Computed values

Compound & Space group & Theory & Constant-volume specific heat capacity at 298 K [kJ/(kg K)] \\
\hline
TbCl2F & C2/c & r2SCAN & 0.369 \\
alpha-lithium alanate & #14 & r2SCAN & 2.02 \\
Ho2CuB4O10 & P21/c & r2SCAN & 0.419 \\
tetragonal AlInAg$_{2}$Te$_{4}$ & #82 & r²SCAN+rVV10 & 0.221 \\
Mn3O4 & Pbcm & r²SCAN+U & 0.600 \\
NiTiTeO6 & P-31c & r²SCAN+U & 0.492 \\
trigonal Er$_{2}$O$_{2}$CN$_{2}$ & #164 & r2SCAN & 0.309 \\
rhombohedral Al$_{4}$CdP$_{4}$Se & #160 & r2SCAN & 0.502 \\
Ga4Sb3As & I-42m & r²SCAN+rVV10 & 0.262 \\
monoclinic PdGeO$_{4}$ & #12 & r²SCAN+rVV10 & 0.425 \\
tetragonal AgErTe$_{2}$ & #113 & r²SCAN+rVV10 & 0.184 \\
hexagonal VLa$_{4}$OSe$_{6}$ & #186 & r2SCAN & 0.260 \\
matlockite-type calcium chlorofluoride & - & r2SCAN & 0.719 \\
triclinic Ba$_{2}$C$_{4}$O$_{4}$N$_{4}$ & #2 & r2SCAN & 0.467 \\
Ba2SrS3 & P-3m1 & r²SCAN+rVV10 & 0.312 \\
tetragonal CoSr$_{2}$O$_{2}$Cl$_{2}$ & #139 & r²SCAN+U & 0.465 \\
monoclinic Ge$_{2}$V$_{2}$O$_{7}$ & #15 & r²SCAN+U & 0.546 \\
monoclinic trilithium niobate (Li$_{3}$NbO$_{4}$) & #13 & r2SCAN & 0.845 \\
monoclinic VAlCa$_{2}$O$_{5}$ & #8 & r²SCAN+U & 0.711 \\
YNiSb & F-43m & r2SCAN & 0.265 \\
orthorhombic GdNaGeO$_{4}$ & #62 & r2SCAN & 0.431 \\
Sr2PdSn2O8 & C2/m & r2SCAN & 0.388 \\
rhombohedral PdMgSr$_{3}$O$_{6}$ & #167 & r2SCAN & 0.457 \\
C4H8Li2O8 & P-1 & r²SCAN+rVV10 & 1.24 \\
Al$_{5}$CuS$_{8}$ thiospinel & - & r2SCAN & 0.656 \\
brushite (CaHPO$_{4}$·2H$_{2}$O) & - & r²SCAN+rVV10 & 1.00 \\
monoclinic Sn$_{2}$Mg$_{2}$AsP$_{3}$ & #5 & r²SCAN+rVV10 & 0.394 \\
orthorhombic LiSi$_{2}$N$_{3}$ & #36 & r2SCAN & 0.811 \\
rhombohedral scandium sesquioxide (Sc$_{2}$O$_{3}$) & #167 & r2SCAN & 0.689 \\
Li2ZnCl4 & Fd-3m & r2SCAN & 0.732 \\
monoclinic dysprosium sesquioxide & - & r2SCAN & 0.273 \\
RhSeF & P3m1 & r²SCAN+rVV10 & 0.337 \\